Q: What does MACE-MPA-0 (machine-learned potential) give for intermetallic Ru₂CoNiAl₄ (P4mm)?
A: The cell volume is 102.0 Å³ and the number of atoms in the cell is 8.

Q: What does HSE06+D3 give for Tl₂ZrSeS₂ (P2₁/m)?
A: The cell volume (Z = 2) is 301.1 Å³.

Q: What does GGA-PBE give for La2MoAl8 (P4/mmm)?
A: The cell volume (Z = 1) is 233.2 Å³.

Task: estimate the r²SCAN+SOC result for MgCd₂Hg₂Se₅ (magnesium cadmium mercury selenide) (R3m).
Answer: cell volume (hexagonal axes) 854.0 Å³ and number of atoms in the cell 30

Task: estimate the GGA-PBE result for Cu3AgI4 (P-43m).
Answer: cell volume 243.3 Å³, number of atoms in the cell 8 and volume per atom 30.41 Å³

Task: estimate the r²SCAN result for intermetallic HfAu₉ (C2/m).
Answer: cell volume (Z = 2) 355.0 Å³

Task: estimate the GGA-PBE result for MnP-type PdGe (Pnma).
Answer: cell volume (8 atoms) 134.7 Å³

Q: What does vdW-DF3-opt1 give for PbFI (P4/nmm) (remark: doubtful: it relaxed to a cell whose proportions differ from the given one's by over 8%)?
A: The cell volume (Z = 2) is 156.2 Å³.

Q: What does r²SCAN+rVV10 give for Cu2As2Se5 (C2/m)?
A: The cell volume is 415.1 Å³, the number of formula units Z is 2 and the volume per atom is 23.06 Å³.

Q: What does r²SCAN give for Mg₂In₃CrS₈ (magnesium indium chromium sulfide) (R3̄m)?
A: The cell volume (hexagonal axes, 42 atoms) is 906.4 Å³.

Task: estimate the GGA-PBEsol result for Co₄AsP₃O₄ (Cm).
Answer: cell volume 256.4 Å³ and number of atoms in the cell 24

Task: estimate the r²SCAN+rVV10 result for intermetallic Sc₂Ta₂W₃Re₂ (I4/mmm).
Answer: cell volume 313.7 Å³ and number of formula units Z 2

Q: What does r²SCAN give for CaAsN (P2₁/m)?
A: The cell volume (6 atoms) is 110.1 Å³.

Q: What does SevenNet-l3i5 (machine-learned potential) give for V₃Cr₃Sb₂ (vanadium chromium antimonide) (R32)?
A: The cell volume (hexagonal axes, Z = 3) is 335.2 Å³.

Task: estimate the GGA-PBEsol result for Ta₂W₃NbC₆ (tantalum tungsten niobium carbide) (Cm).
Answer: cell volume 259.2 Å³ and number of atoms in the cell 24

Q: What does HISS give for Sn₂Pb₃S₃Se₂ (R3̄m)?
A: The cell volume (hexagonal axes, 30 atoms) is 799.2 Å³.